Experimental results

Experiment gives Mo2BC (complex orthorhombic, nominal composition) a Sommerfeld coefficient of 8.48 mJ/(mol K²).
Experiments find that Cu has a Sommerfeld coefficient of 0.7 mJ/(mol K²).
Experiment gives YbCu2Si2 (polycrystal, mixed valent, from C/T fit between 10 and 14 K) a Sommerfeld coefficient of 131 mJ/(mol K²).
Experiments find that Ti (α) has a Sommerfeld coefficient of 3.36 mJ/(mol K²).
Experiments find that SrFe4Sb12 (Im-3, filled skutterudite, C/T extrapolated to 0 K) has a Sommerfeld coefficient of 87 mJ/(mol K²).
Experiments find that TiH1.97 has a Sommerfeld coefficient of 4.51 mJ/(mol K²).
Experiment gives MoC0.5 (β) a Sommerfeld coefficient of 2.94 mJ/(mol K²).
Experiment gives V (Im-3m, bcc, normal state) a Sommerfeld coefficient of 8.9 mJ/(mol K²).
Experiments find that Zr (normal state, critically selected value) has a Sommerfeld coefficient of 2.78 mJ/(mol K²).
Experiments find that Cu3Au (disordered) has a Sommerfeld coefficient of 2.72 mJ/(mol K²).
Experiment gives CeAl3 (approximate, low-temperature limit) a Sommerfeld coefficient of 1500 mJ/(mol K²).
Experiments find that CePd0.4Rh0.6 (Cmcm, CrB type, high-temperature term, from above the magnetic transition) has a Sommerfeld coefficient of 177 mJ/(mol K²).
Experiments find that Al (Fm-3m, fcc) has a Sommerfeld coefficient of 1.4 mJ/(mol K²).
Experiments find that Ir (fcc) has a Sommerfeld coefficient of 3.1 mJ/(mol K²).
Experiment gives Ga (orthorhombic) a Sommerfeld coefficient of 0.598 mJ/(mol K²).
Experiments find that Nb (bcc) has a Sommerfeld coefficient of 7.8 mJ/(mol K²).
Experiments find that URu2Si2 (I4/mmm, ThCr2Si2 type, low-temperature C/T, lowest T or extrapolated to 0 K) has a Sommerfeld coefficient of 75 mJ/(mol K²).
Experiment gives Mo0.8Re0.2 (Im-3m, bcc) a Sommerfeld coefficient of 3.8 mJ/(mol K²).
Experiments find that Sc3CoC4 has a Sommerfeld coefficient of 5.704 mJ/(mol K²).
Experiment gives Sm0.91Y0.09S (black, uncertainty 0.001, not well determined) a Sommerfeld coefficient of 3 mJ/(mol K²).
Experiment gives VC0.88 (Fm-3m, B1 (NaCl type)) a Sommerfeld coefficient of 3.16 mJ/(mol K²).
Experiment gives Li0.61CoO2 (fit includes Schottky anomaly) a Sommerfeld coefficient of 16.6 mJ/(mol K²).
Experiments find that Pt0.565Ni0.435 (polycrystal, disordered fcc, disordered) has a Sommerfeld coefficient of 14.61 mJ/(mol K²).
Experiments find that Ir (Fm-3m, fcc) has a Sommerfeld coefficient of 3.2 mJ/(mol K²).
Experiment gives W (from data below 15 K) a Sommerfeld coefficient of 1.13 mJ/(mol K²).
Experiments find that UBe13 (C/T extrapolated to 0 K) has a Sommerfeld coefficient of 1100 mJ/(mol K²).
Experiment gives Tb a Sommerfeld coefficient of 4.1 mJ/(mol K²).
Experiment gives In a Sommerfeld coefficient of 1.81 mJ/(mol K²).
Experiment gives UCoGa (P-62m, ZrNiAl type, low-temperature C/T, lowest T or extrapolated to 0 K) a Sommerfeld coefficient of 39.9 mJ/(mol K²).
Experiment gives Ce3Al11 (La3Al11 type, high-temperature value, from above the magnetic transitions) a Sommerfeld coefficient of 441 mJ/(mol K²).
Experiment gives K (0.25 to 1.35 K) a Sommerfeld coefficient of 2.08 mJ/(mol K²).
Experiments find that Al has a Sommerfeld coefficient of 1.35 mJ/(mol K²).